When Y2AlInO6 (Cm) ((100) plane strained biaxially by -2%) is calculated with DFT-HSE06, the min. optical phonon freq. at Γ (imag. as negative) is 90.33 1/cm.
When amorphous Zr62Ir14Ni14Hf10 alloy is calculated with DFT-r2SCAN (remark: a learned potential made the glass), the volumetric mass density is 9.094 g/cc, the average coordination number Z is 12.387, the mean bond length ⟨d⟩ is 3.052 angstrom and the formation energy relative to the pure elements is -0.337 eV atom⁻¹.
We ran DFT-r2SCAN on Sc3Cu2Ga (P-3m1) (remark: metallic, and in good metals electrons carry most of the heat) and found that its Pugh's ratio B/G is 2.11, its longitudinal wave velocity is 5.39 km/s, its shear wave velocity is 2.91 km/s, its Debye velocity is 3.24 km/s, its Debye temperature is 371 K and its minimum lattice contribution to the thermal conductivity is 0.92 W m-1 K-1.
We ran DFT-r2SCAN on MgCu2SiSe3Te (Cm) and found that its calculated electronic band gap is 1.12 eV.
We ran r2SCAN+U on Pb2MnPuO6 (C2/m) and found that its absolute local spin moment on Mn including SOC is 3.34 Bohr magnetons and its absolute local spin moment on Pu including SOC is 2.53 Bohr magnetons.
We ran r2SCAN+rVV10 on amorphous 87SiO2·13La2O3 (remark: a learned potential made the glass) and found that its high-frequency dielectric constant is 2.63 and its relative permittivity ε_r (static) is 7.73.
We ran r2SCAN+rVV10 on KInTe2 (I4/mcm) and found that its effective mass of electrons is 0.30 m_0.
When MnNiPtZn (I-4m2) is calculated with DFT-r2SCAN, the absolute local spin moment on Mn including SOC is 3.85 Bohr magnetons.
We ran DFT-PBEsol on CaLa2TiO6 (R3) (lattice fixed to that of CaLa2HfO6) and found that its total (electronic + ionic) dielectric constant is 30.1.
When Ca3BiTe (Cmce) (300 K) is calculated with r2SCAN+rVV10, the frequency ω at which the normalized cumulative κ_L reaches 50% is 30 1/cm and the frequency ω at which the normalized cumulative κ_L reaches 90% is 96 1/cm.
We ran r2SCAN+rVV10 on InAl4As5 (P21) and found that its calculated electronic band gap is 1.90 eV.
When amorphous Ni59Ta41 alloy is calculated with DFT-r2SCAN (remark: a learned potential made the glass), the volumetric mass density is 13.27 g/cc, the average coordination number Z is 12.3, the mean bond length ⟨d⟩ is 2.687 angstrom and the formation energy relative to the pure elements is -0.136 eV atom⁻¹.
When LaNiSi2 (Cmmm) is calculated with DFT-r2SCAN, the reflectance (λ = 450 nm) is 46 %, the reflectance (λ = 550 nm) is 53 %, the reflectance (λ = 633 nm) is 54 % and the reflectance (λ = 650 nm) is 53 %.
We ran DFT-r2SCAN on MnAl2Se3S (P1) and found that its ⟨μ_spin(Mn)⟩ including induced moments is 5 Bohr magnetons.
When the (12-35) surface of Au2Cd3 (R-3m) is calculated with DFT-r2SCAN, the specific surface energy is 0.70 J/m^2.
When C31H16Br2N9 (P-1) (at 1.5 GPa) is calculated with HSE06+D3(BJ) (remark: doubtful: the cell isn't fully relaxed), the calculated electronic band gap is 0.14 eV.
We ran r2SCAN+rVV10 on CdZnTeSe (R3m) and found that its volume per atom is 28.2 Å³ per atom.
When a dilute Ga solute in ZrGe2 (Cmcm) is calculated with DFT-r2SCAN (remark: it replaces Ge), the enthalpy of solution at saturation is -0.13 eV and the misfit volume ΔV is -1.6 Å³ per solute atom.
When V_H (q = 0) (2-fold site) in Ba2CdH6 (I4/mmm) (relative to the pure elements, supercell of 36 atoms) is calculated with PBEsol+D3(BJ) (remark: doubtful: it includes the strain energy of another functional's geometry), the formation energy E_f is 0.93 eV.
We ran r2SCAN with HSE06 band edges on Zr_Y in Y3Au3Sb4 (I-43d) (Δμ at the growth limit of lowest defect ΔH_f) (remark: further charges may be stable) and found that its E_form at the VBM (q = +1) is 0.11 eV and its E_form at the VBM (q = 0) is 1.08 eV.
We ran DFT-PBEsol on MgLaCuP2 (P3m1) and found that its min. optical phonon freq. at Γ (imag. as negative) is 104.0 1/cm.
When HfTi4Fe5 (P4/mmm) is calculated with DFT-r2SCAN, the average interband dielectric loss factor ε″ over the 800–2500 nm band is 20.
When MnRhZn2 (I4/mmm) is calculated with DFT-r2SCAN, the DOS at E_F is 0.31 per eV per atom.
When Er2Ni12Ge7 (P-6) is calculated with DFT-r2SCAN, the shear elastic modulus is 52 GPa and the Young's modulus (Y) is 140 GPa.
We ran HSE06 with spin–orbit coupling on the ZnSe–ZnMgSe (Zn fraction 0.6875) heterointerface on ZnSe(001) and found that its electron barrier from ZnSe into Zn0.6875Mg0.3125Se is 0.035 eV, its hole barrier from ZnSe into Zn0.6875Mg0.3125Se is 0.233 eV, its calculated energy gap of ZnSe is 2.323 eV and its calculated energy gap of Zn0.6875Mg0.3125Se is 2.591 eV.
We ran DFT-HSE06 on Ca_Zr-C_O in monoclinic ZrO2 (remark: the host may rearrange around C_O–Ca_Zr(+2); the host may rearrange around C_O–Ca_Zr(+1)) and found that its E(+1/+2) - E_VBM is 3.13 eV and its E_CBM - E(+1/+2) is 2.07 eV.
We ran DFT-r2SCAN on RhAsTe (P2_13) (remark: signs depend on the cell's orientation) and found that its piezoelectric strain constant d14 is 2.4 pC/N.
When YAu2Zn2Ga2 (R-3m) is calculated with DFT-r2SCAN, the density of states at the Fermi energy including spin-orbit interaction is 0.33 per eV per atom.
We ran DFT-r2SCAN on CuAu2ZnGa (P2_1/m) and found that its energy width ΔE of the hyperbolic window is 0.00 eV and its average interband dielectric loss factor ε″ over the 800–2500 nm band is 57.
When RbPrO2(10-14) surface (R-3m) is calculated with DFT-r2SCAN, the specific surface energy is 0.54 J/m^2.
We ran r2SCAN+rVV10 on Sr3AsN (Pm-3m) and found that its electron effective mass for density of states calculations is 0.58 m_0, its effective conduction band density of states (300 K) is 1.1e+19 per cm³, its E_CB2 − E_CB1 is 0.00 eV, its valence-band hole effective mass is 0.52 m_0, its m_dh* is 0.96 m_0 and its effective density of states at the valence band edge at room temperature is 2.4e+19 per cm³.
We ran DFT-r2SCAN on YSc4In5 (P4/mmm) and found that its per-atom electron population of the occupied Y(4d) states is 2.2, its occupied Y 4d band center relative to the Fermi level is -1.84 eV, its per-atom electron population of the occupied Sc(3d) states is 1.9, its occupied Sc 3d band center relative to the Fermi level is -1.47 eV, its per-atom electron population of the occupied In(5s) states is 1.2 and its occupied In 5s band center relative to the Fermi level is -5.91 eV.